DFT results

Task: estimate the r2SCAN+U result for pyrophanite (MnTiO3) in R-3 (at 300 K).
Answer: phonon frequency at which cumulative κ_lat reaches 50% of the total 76 cm^-1 and phonon frequency at which cumulative κ_lat reaches 90% of the total 209 cm^-1

Task: estimate the r2SCAN+U result for Mg4VO5 in I4/m (at 600 K).
Answer: phonon frequency at which cumulative κ_lat reaches 50% of the total 142 cm^-1 and phonon frequency at which cumulative κ_lat reaches 90% of the total 331 cm^-1

Task: estimate the DFT-r2SCAN result for Ca5N2Se2 in C2/m (at 300 K).
Answer: phonon frequency at which cumulative κ_lat reaches 50% of the total 47 cm^-1 and phonon frequency at which cumulative κ_lat reaches 90% of the total 219 cm^-1

Task: estimate the DFT-r2SCAN result for BaGeOF4 in Pbcm (at 300 K).
Answer: phonon frequency at which cumulative κ_lat reaches 50% of the total 52 cm^-1 and phonon frequency at which cumulative κ_lat reaches 90% of the total 302 cm^-1

Q: What does DFT-r2SCAN give for Th2N2Te in I4/mmm (at 300 K)?
A: The phonon frequency at which cumulative κ_lat reaches 50% of the total is 74 cm^-1 and the phonon frequency at which cumulative κ_lat reaches 90% of the total is 405 cm^-1.

Task: estimate the DFT-r2SCAN result for PtIn6Ge2O9 in Fm-3m (at 300 K).
Answer: phonon frequency at which cumulative κ_lat reaches 50% of the total 45 cm^-1 and phonon frequency at which cumulative κ_lat reaches 90% of the total 164 cm^-1

Task: estimate the r2SCAN+U result for Y2Be2FeSi2O10 in P2_1/c (at 600 K).
Answer: phonon frequency at which cumulative κ_lat reaches 50% of the total 78 cm^-1 and phonon frequency at which cumulative κ_lat reaches 90% of the total 399 cm^-1

Q: What does DFT-r2SCAN give for Mg2TeO5 in C2/c (at 600 K)?
A: The phonon frequency at which cumulative κ_lat reaches 50% of the total is 83 cm^-1 and the phonon frequency at which cumulative κ_lat reaches 90% of the total is 280 cm^-1.

Task: estimate the r2SCAN+rVV10 result for BaYAgTe2S in Cmcm (at 300 K).
Answer: phonon frequency at which cumulative κ_lat reaches 50% of the total 34 cm^-1 and phonon frequency at which cumulative κ_lat reaches 90% of the total 94 cm^-1

Q: What does DFT-r2SCAN give for Ba2LaSbO6 in R-3 (at 300 K)?
A: The phonon frequency at which cumulative κ_lat reaches 50% of the total is 125 cm^-1 and the phonon frequency at which cumulative κ_lat reaches 90% of the total is 386 cm^-1.

Q: What does r2SCAN+U give for Ti3V2O9 in C2/c (at 600 K)?
A: The phonon frequency at which cumulative κ_lat reaches 50% of the total is 86 cm^-1 and the phonon frequency at which cumulative κ_lat reaches 90% of the total is 260 cm^-1.

Q: What does r2SCAN+rVV10 give for Y2Te2S in Ibam (at 600 K)?
A: The phonon frequency at which cumulative κ_lat reaches 50% of the total is 56 cm^-1 and the phonon frequency at which cumulative κ_lat reaches 90% of the total is 213 cm^-1.

Q: What does DFT-r2SCAN give for Nb2Co2AlSb in I-42d (at 600 K)?
A: The phonon frequency at which cumulative κ_lat reaches 50% of the total is 84 cm^-1 and the phonon frequency at which cumulative κ_lat reaches 90% of the total is 176 cm^-1.

Q: What does DFT-r2SCAN give for Ta2RuPtSn2 in I-42d (at 300 K)?
A: The phonon frequency at which cumulative κ_lat reaches 50% of the total is 55 cm^-1 and the phonon frequency at which cumulative κ_lat reaches 90% of the total is 122 cm^-1.

Q: What does r2SCAN+U give for FeInTeO6 in P4_2nm (at 600 K)?
A: The phonon frequency at which cumulative κ_lat reaches 50% of the total is 75 cm^-1 and the phonon frequency at which cumulative κ_lat reaches 90% of the total is 183 cm^-1.

Task: estimate the DFT-r2SCAN result for NaPr2OsO6 in P21/c (at 300 K).
Answer: phonon frequency at which cumulative κ_lat reaches 50% of the total 49 cm^-1 and phonon frequency at which cumulative κ_lat reaches 90% of the total 117 cm^-1